Computed values

According to DFT-PBEsol, KInF₃ (R3, rhombohedral) has a volume of the unit cell (hexagonal axes) of 560.2 Å³ and a number of atoms in the cell of 30.